DFT results

[r²SCAN] orthorhombic Sc2TaCo (#44): density = 7.536 g/cm³, mean distance to the nearest neighbour = 2.604 Å, lattice constant a = 3.215 Å, lattice constant b = 4.738 Å, lattice constant c = 9.540 Å, mean distance from the Co site to its 8 nearest neighbours = 2.712 Å
[r²SCAN] orthorhombic SrCaSn (#62): density = 3.90 g/cm³, energy above competing phases = -36 meV/atom, cohesive energy = 3.18 eV/atom
[r2SCAN+rVV10] Te72In20As8 glass (remark: a learned potential made the glass): density = 5.72 g/cm³
[r²SCAN] tetragonal Ca3ZnO4 (#139): density = 4.058 g/cm³, mean distance to the nearest neighbour = 2.244 Å, lattice constant a = 4.716 Å, lattice constant c = 9.186 Å, mean distance from the Ca site to its 6 nearest neighbours = 2.358 Å
[r²SCAN] Ca8MgRh2 (C2/m) (remark: elastically unstable): density = 2.63 g/cm³
[r²SCAN] orthorhombic TaMo3 (#71): density = 12.06 g/cm³, energy above competing phases = 9 meV/atom, cohesive energy = 6.32 eV/atom, states at Fermi level = 0.42 per eV per atom
[r²SCAN] tetragonal Mg5RhPt4 (#123) (remark: elastically unstable): density = 10.9 g/cm³
[r²SCAN] hexagonal Sc2Ni9Ir (#187): density = 8.65 g/cm³, energy above competing phases = 60 meV/atom, cohesive energy = 5.02 eV/atom, states at Fermi level = 0.86 per eV per atom
[r²SCAN] rhombohedral Sc2MgPt4Ga (#166): density = 12.2 g/cm³
[r²SCAN] orthorhombic Mn3WN4 (#31): density = 6.63 g/cm³, cohesive energy = 5.23 eV/atom
[r²SCAN] monoclinic Na3TbHfO5 (#13): density = 6.29 g/cm³, energy above competing phases = 15 meV/atom
[r2SCAN+U] LiSr7Ta4V4O24 (P1): density = 6.53 g/cm³, energy above competing phases = 25 meV/atom